crystal	space group	case	method	remark	result
C4H10	P21/c	-	mTASK	-	m_e* 2.05 m_e
Cu3VSeS3	R3m	at 600 K	r2SCAN meta-GGA	-	50% thermal conductivity accumulation frequency at 100 nm grain size 51 cm-1; 90% thermal conductivity accumulation frequency at 100 nm grain size 75 cm-1
CrP2O6	C2/c	-	r²SCAN+U	-	electron eff. mass (10° off the (100) normal) 26 m_e; electron mass parallel to the b-axis 48 m_e
C14H16N2OPd	P-1	-	r²SCAN+rVV10	-	hull distance 189 meV/atom; cohesion energy 4.84 eV/atom; volumetric mass density 1.80 g/cc
film of Cu(110) on In2O3(110)	-	-	r²SCAN+rVV10	-	minimum interfacial distance 1.93 Å; potential step due to the interface dipole 0.148 eV
SrHf3N4	P63/mmc	-	r2SCAN meta-GGA	-	Drude plasma energy ħΩ_p 4.61 eV; Fermi velocity v_F (rms) 7.06 ×10⁵ m/s; product of electrical resistivity ρ and carrier mean free path λ 17.1 ×10⁻¹⁶ Ω m²; lowest plasma frequency ω_p 3.98 eV; ħω_p (max) 4.90 eV; resistivity–mean free path product along the best axis 14.9 ×10⁻¹⁶ Ω m²
ordered CdSe0.25S0.75	R3m	(11-20)-oriented surface	r2SCAN meta-GGA	-	surface energy σ 0.4 J m-2
Mn3Au4O8	P2/m	-	r²SCAN+U	the magnetic order is undecided	largest atomic magnetic moment 2.85 Bohr magnetons; μ_0M_s 0.00 T; absolute spin polarisation at the Fermi level 0.00 %; E(lowest non-FM order) − E(FM) -3.6 meV per magnetic atom
K2SrP4O12	I-4	-	r2SCAN meta-GGA	-	m_h* (ab plane) 32 m_e; m_h* along c 13 m_e
Fe4Rh2Pd2Pt	C2/m	-	r2SCAN meta-GGA	-	closest Fe–Rh contact distance 2.61 Å; closest Fe–Pd contact distance 2.62 Å; closest Fe–Pt contact distance 2.64 Å
barium tritelluride	P-421m	-	a photodiode's simulation (drift-diffusion, with HSE06's gap and carriers and r²SCAN+rVV10's spectrum)	-	product of 3 dB bandwidth and QE 0.00 GHz; QE at 980 nm 0.00 %
orthorhombic calcium metagermanate perovskite	-	nitrogen at the oxygen position, 8d (0.21, 0.54, 0.71), at the defect's most favourable chemical potentials	r²SCAN with HSE06 band edges	-	E_form (E_F at midgap) 3.30 eV